Simulation summary

r2SCAN run on rhombohedral Zr₃O (#167) finished: √⟨u²⟩ per Cartesian component for Zr at 0 K = 0.035 Å, √⟨u²⟩ per Cartesian component for O at 0 K = 0.053 Å
r2SCAN run on orthorhombic Nd₂HfS₅ (#62) finished: √⟨u²⟩ per Cartesian component for Nd at 0 K = 0.035 Å, √⟨u²⟩ per Cartesian component for Hf at 0 K = 0.032 Å, √⟨u²⟩ per Cartesian component for S at 0 K = 0.049 Å
r2SCAN+rVV10 run on tetragonal KBa₄Bi₃O (#140) finished: √⟨u²⟩ per Cartesian component for K at 0 K = 0.070 Å, √⟨u²⟩ per Cartesian component for Ba at 0 K = 0.042 Å, √⟨u²⟩ per Cartesian component for Bi at 0 K = 0.038 Å, √⟨u²⟩ per Cartesian component for O at 0 K = 0.067 Å
r2SCAN run on ZnSc2O4 (Fd-3m) finished: √⟨u²⟩ per Cartesian component for Zn at 0 K = 0.042 Å, √⟨u²⟩ per Cartesian component for Sc at 0 K = 0.041 Å, √⟨u²⟩ per Cartesian component for O at 0 K = 0.052 Å
r2SCAN run on RbSiH3 (P21/m) finished: √⟨u²⟩ per Cartesian component for Rb at 0 K = 0.059 Å, √⟨u²⟩ per Cartesian component for Si at 0 K = 0.073 Å, √⟨u²⟩ per Cartesian component for H at 0 K = 0.166 Å
r2SCAN+rVV10 run on orthorhombic CsIn₇S₉ (#59) finished: √⟨u²⟩ per Cartesian component for Cs at 0 K = 0.055 Å, √⟨u²⟩ per Cartesian component for In at 0 K = 0.043 Å, √⟨u²⟩ per Cartesian component for S at 0 K = 0.055 Å
r2SCAN run on NaHoS2 (R-3m) finished: √⟨u²⟩ per Cartesian component for Na at 0 K = 0.071 Å, √⟨u²⟩ per Cartesian component for Ho at 0 K = 0.034 Å, √⟨u²⟩ per Cartesian component for S at 0 K = 0.051 Å
r2SCAN run on cubic In₄GeS₄ (#205) finished: √⟨u²⟩ per Cartesian component for In at 0 K = 0.042 Å, √⟨u²⟩ per Cartesian component for Ge at 0 K = 0.043 Å, √⟨u²⟩ per Cartesian component for S at 0 K = 0.053 Å
r2SCAN run on monoclinic Sr₂HfSnO₆ (#14) finished: √⟨u²⟩ per Cartesian component for Sr at 0 K = 0.041 Å, √⟨u²⟩ per Cartesian component for Hf at 0 K = 0.027 Å, √⟨u²⟩ per Cartesian component for Sn at 0 K = 0.028 Å, √⟨u²⟩ per Cartesian component for O at 0 K = 0.058 Å
r2SCAN+U run on MnSeO4 (Pnma) finished: √⟨u²⟩ per Cartesian component for Mn at 0 K = 0.049 Å, √⟨u²⟩ per Cartesian component for Se at 0 K = 0.037 Å, √⟨u²⟩ per Cartesian component for O at 0 K = 0.063 Å
r2SCAN+U run on KCo(HCO2)3 (C2/c) finished: √⟨u²⟩ per Cartesian component for K at 0 K = 0.063 Å, √⟨u²⟩ per Cartesian component for Co at 0 K = 0.046 Å, √⟨u²⟩ per Cartesian component for H at 0 K = 0.158 Å, √⟨u²⟩ per Cartesian component for C at 0 K = 0.067 Å, √⟨u²⟩ per Cartesian component for O at 0 K = 0.072 Å
r2SCAN run on L21 Fe₂VAl finished: √⟨u²⟩ per Cartesian component for Fe at 0 K = 0.035 Å, √⟨u²⟩ per Cartesian component for V at 0 K = 0.037 Å, √⟨u²⟩ per Cartesian component for Al at 0 K = 0.043 Å
r2SCAN run on Pr2O2Se (P-3m1) finished: √⟨u²⟩ per Cartesian component for Pr at 0 K = 0.032 Å, √⟨u²⟩ per Cartesian component for O at 0 K = 0.056 Å, √⟨u²⟩ per Cartesian component for Se at 0 K = 0.040 Å
r2SCAN+U run on orthorhombic LaNiB₃O₇ (#67) finished: √⟨u²⟩ per Cartesian component for La at 0 K = 0.032 Å, √⟨u²⟩ per Cartesian component for Ni at 0 K = 0.037 Å, √⟨u²⟩ per Cartesian component for B at 0 K = 0.048 Å, √⟨u²⟩ per Cartesian component for O at 0 K = 0.049 Å
r2SCAN+U run on α-manganese tetrafluoride finished: √⟨u²⟩ per Cartesian component for Mn at 0 K = 0.040 Å, √⟨u²⟩ per Cartesian component for F at 0 K = 0.064 Å
r2SCAN+rVV10 run on Bi2MnTe4 (R-3m) finished: √⟨u²⟩ per Cartesian component for Bi at 0 K = 0.038 Å, √⟨u²⟩ per Cartesian component for Mn at 0 K = 0.054 Å, √⟨u²⟩ per Cartesian component for Te at 0 K = 0.041 Å
r2SCAN run on Mn3C (Pnma) finished: √⟨u²⟩ per Cartesian component for Mn at 0 K = 0.041 Å, √⟨u²⟩ per Cartesian component for C at 0 K = 0.062 Å
r2SCAN+rVV10 run on Ba6N2Te3 (R-3c) finished: √⟨u²⟩ per Cartesian component for Ba at 0 K = 0.042 Å, √⟨u²⟩ per Cartesian component for N at 0 K = 0.069 Å, √⟨u²⟩ per Cartesian component for Te at 0 K = 0.043 Å
r2SCAN run on orthorhombic bismuth niobate finished: √⟨u²⟩ per Cartesian component for Bi at 0 K = 0.032 Å, √⟨u²⟩ per Cartesian component for Nb at 0 K = 0.032 Å, √⟨u²⟩ per Cartesian component for O at 0 K = 0.061 Å
r2SCAN+rVV10 run on Rb3K3SrI8 (R-3m) finished: √⟨u²⟩ per Cartesian component for Rb at 0 K = 0.059 Å, √⟨u²⟩ per Cartesian component for K at 0 K = 0.070 Å, √⟨u²⟩ per Cartesian component for Sr at 0 K = 0.052 Å, √⟨u²⟩ per Cartesian component for I at 0 K = 0.053 Å
r2SCAN run on cubic Cr₆GaAl (#200) finished: √⟨u²⟩ per Cartesian component for Cr at 0 K = 0.044 Å, √⟨u²⟩ per Cartesian component for Ga at 0 K = 0.040 Å, √⟨u²⟩ per Cartesian component for Al at 0 K = 0.049 Å
r2SCAN+rVV10 run on trigonal BaMg₂Bi₂ (#164) finished: √⟨u²⟩ per Cartesian component for Ba at 0 K = 0.041 Å, √⟨u²⟩ per Cartesian component for Mg at 0 K = 0.063 Å, √⟨u²⟩ per Cartesian component for Bi at 0 K = 0.036 Å
r2SCAN run on sinoite (disilicon dinitride oxide) finished: √⟨u²⟩ per Cartesian component for Si at 0 K = 0.038 Å, √⟨u²⟩ per Cartesian component for O at 0 K = 0.057 Å, √⟨u²⟩ per Cartesian component for N at 0 K = 0.049 Å
r2SCAN+U run on Na4UMo4O16 (I41/a) finished: √⟨u²⟩ per Cartesian component for Na at 0 K = 0.068 Å, √⟨u²⟩ per Cartesian component for U at 0 K = 0.029 Å, √⟨u²⟩ per Cartesian component for Mo at 0 K = 0.037 Å, √⟨u²⟩ per Cartesian component for O at 0 K = 0.064 Å
r2SCAN run on trigonal LaRhIrO₆ (#163) finished: √⟨u²⟩ per Cartesian component for La at 0 K = 0.036 Å, √⟨u²⟩ per Cartesian component for Rh at 0 K = 0.032 Å, √⟨u²⟩ per Cartesian component for Ir at 0 K = 0.028 Å, √⟨u²⟩ per Cartesian component for O at 0 K = 0.057 Å
r2SCAN run on tetragonal Ag₂MgSnS₄ (#82) finished: √⟨u²⟩ per Cartesian component for Ag at 0 K = 0.057 Å, √⟨u²⟩ per Cartesian component for Mg at 0 K = 0.062 Å, √⟨u²⟩ per Cartesian component for Sn at 0 K = 0.040 Å, √⟨u²⟩ per Cartesian component for S at 0 K = 0.056 Å
r2SCAN run on orthorhombic NbCoP (#62) finished: √⟨u²⟩ per Cartesian component for Nb at 0 K = 0.032 Å, √⟨u²⟩ per Cartesian component for Co at 0 K = 0.038 Å, √⟨u²⟩ per Cartesian component for P at 0 K = 0.042 Å
r2SCAN run on orthorhombic SrCaZnP₂ (#36) finished: √⟨u²⟩ per Cartesian component for Sr at 0 K = 0.043 Å, √⟨u²⟩ per Cartesian component for Ca at 0 K = 0.054 Å, √⟨u²⟩ per Cartesian component for Zn at 0 K = 0.049 Å, √⟨u²⟩ per Cartesian component for P at 0 K = 0.053 Å
r2SCAN+rVV10 run on orthorhombic gold(I) fluoride (AuF) (#62) finished: √⟨u²⟩ per Cartesian component for Au at 0 K = 0.032 Å, √⟨u²⟩ per Cartesian component for F at 0 K = 0.063 Å
r2SCAN run on orthorhombic antiperovskite Ca₃SiO (#62) finished: √⟨u²⟩ per Cartesian component for Ca at 0 K = 0.054 Å, √⟨u²⟩ per Cartesian component for Si at 0 K = 0.057 Å, √⟨u²⟩ per Cartesian component for O at 0 K = 0.057 Å
r2SCAN run on LBO (LiB3O5) (Pna21) finished: √⟨u²⟩ per Cartesian component for Li at 0 K = 0.089 Å, √⟨u²⟩ per Cartesian component for B at 0 K = 0.052 Å, √⟨u²⟩ per Cartesian component for O at 0 K = 0.055 Å
r2SCAN run on tetragonal Ba₃Sc₂H₂O₅ (#139) finished: √⟨u²⟩ per Cartesian component for Ba at 0 K = 0.037 Å, √⟨u²⟩ per Cartesian component for Sc at 0 K = 0.040 Å, √⟨u²⟩ per Cartesian component for O at 0 K = 0.062 Å, √⟨u²⟩ per Cartesian component for H at 0 K = 0.162 Å